Simulation summary

Within r2SCAN meta-GGA, Au₄Ca₁₁In₉ (Cmmm, #65) is found to have a Fermi-level density of states g(EF) in the presence of SOC of 0.41 per eV per atom.
Within r2SCAN meta-GGA, Y3WAl3Ge2 (P-62m) is found to have a Fermi-level density of states g(EF) in the presence of SOC of 0.32 per eV per atom.
LiTa₂Te₄ (C2/m, #12) was studied in r2SCAN+rVV10, where its Fermi-level density of states g(EF) in the presence of SOC equals 0.32 per eV per atom.
Within r2SCAN meta-GGA, AlPt₂SnSr (P2₁/m, #11) is found to have a Fermi-level density of states g(EF) in the presence of SOC of 0.54 per eV per atom.
K₃MnSc₃Te₈ (R-3m, #166) was studied in r2SCAN+rVV10, where its Fermi-level density of states g(EF) in the presence of SOC equals 0.23 per eV per atom.
Within r2SCAN meta-GGA, Nb₃TaTi (C2/m, #12) is found to have a Fermi-level density of states g(EF) in the presence of SOC of 1.41 per eV per atom and a spin-orbit-corrected cohesive energy E_coh of 6.23 eV atom⁻¹.
Ca₂Cu₂InPt₅ (P4/mbm, #127) was studied in r2SCAN meta-GGA, where its Fermi-level density of states g(EF) in the presence of SOC equals 0.41 per eV per atom.
AuCaGa₂Rh (P4/nmm, #129) was studied in r2SCAN meta-GGA, where its Fermi-level density of states g(EF) in the presence of SOC equals 0.46 per eV per atom.
Within r2SCAN meta-GGA, Ge₃Ir₄La₂Mg (P-4m2, #115) is found to have a Fermi-level density of states g(EF) in the presence of SOC of 0.62 per eV per atom.
Within r2SCAN meta-GGA, TiRhCuSn (F-43m) is found to have a Fermi-level density of states g(EF) in the presence of SOC of 0.13 per eV per atom.
Mo₄Ta₃W₂ (P-3m1, #164) was studied in r2SCAN meta-GGA, where its Fermi-level density of states g(EF) in the presence of SOC equals 0.41 per eV per atom.
AlAu₅Zn₂ (Pbam, #55) was studied in r2SCAN meta-GGA, where its Fermi-level density of states g(EF) in the presence of SOC equals 0.25 per eV per atom.
Within r2SCAN meta-GGA, Ag2Ta2O7 (Fd-3m) is found to have a Fermi-level density of states g(EF) in the presence of SOC of 0.33 per eV per atom.
Within r2SCAN meta-GGA, Pt₄Sb₃SnSr₂ (P-4m2, #115) is found to have a Fermi-level density of states g(EF) in the presence of SOC of 0.45 per eV per atom.
Within r2SCAN meta-GGA, Cu₂Hf₂In₂NiPd (P-4m2, #115) is found to have a Fermi-level density of states g(EF) in the presence of SOC of 0.36 per eV per atom.
Within r2SCAN meta-GGA, AuMgPd₂ (Fm-3m, #225) is found to have a Fermi-level density of states g(EF) in the presence of SOC of 0.20 per eV per atom.
Within r2SCAN meta-GGA, Au₃MgPd₄ (I4/mmm, #139) is found to have a Fermi-level density of states g(EF) in the presence of SOC of 0.36 per eV per atom.
Within r2SCAN meta-GGA, LuPuSe₂ (R-3m, #166) is found to have a Fermi-level density of states g(EF) in the presence of SOC of 0.93 per eV per atom.
Within r2SCAN meta-GGA, BaIn₆Sn₂ (P4/mmm, #123) is found to have a Fermi-level density of states g(EF) in the presence of SOC of 0.44 per eV per atom.
Within r2SCAN meta-GGA, CaCe₂Pb₃PdPt₂ (Amm2, #38) is found to have a Fermi-level density of states g(EF) in the presence of SOC of 0.56 per eV per atom.
Within r2SCAN meta-GGA, Fe₂Ga₆Hf₃ (Pmmn, #59) is found to have a Fermi-level density of states g(EF) in the presence of SOC of 0.36 per eV per atom.
Within r2SCAN meta-GGA, Bi₂Pd₉Sc (P4/mmm, #123) is found to have a Fermi-level density of states g(EF) in the presence of SOC of 0.46 per eV per atom.
Within r2SCAN meta-GGA, Rh₂SbSn (P2₁/m, #11) is found to have a Fermi-level density of states g(EF) in the presence of SOC of 0.18 per eV per atom.
Within r2SCAN meta-GGA, BaInSn₄ (Immm, #71) is found to have a Fermi-level density of states g(EF) in the presence of SOC of 0.35 per eV per atom.
Ba₅Pt (Cm, #8) was studied in r2SCAN meta-GGA, where its Fermi-level density of states g(EF) in the presence of SOC equals 0.77 per eV per atom.
La2RhGa4Sn2 (I4/mmm) was studied in r2SCAN meta-GGA, where its Fermi-level density of states g(EF) in the presence of SOC equals 0.42 per eV per atom.
Ag₃Pt (P-6m2, #187) was studied in r2SCAN meta-GGA, where its Fermi-level density of states g(EF) in the presence of SOC equals 0.34 per eV per atom.
Ag₂Pd₂Pt (R-3m, #166) was studied in r2SCAN meta-GGA, where its Fermi-level density of states g(EF) in the presence of SOC equals 0.91 per eV per atom.
Al₃Au₂Hf₃Pd (P-62m, #189) was studied in r2SCAN meta-GGA, where its Fermi-level density of states g(EF) in the presence of SOC equals 0.29 per eV per atom.
Within r2SCAN+U, Ca₃Ir₂Mn₂O₁₂ (P1, #1) is found to have a Fermi-level density of states g(EF) in the presence of SOC of 0.21 per eV per atom.
NiOTe (P4/nmm) was studied in r2SCAN meta-GGA, where its Fermi-level density of states g(EF) in the presence of SOC equals 0.26 per eV per atom.
Within r2SCAN meta-GGA, C₂Sc₄SeSn (P-6m2, #187) is found to have a Fermi-level density of states g(EF) in the presence of SOC of 0.20 per eV per atom.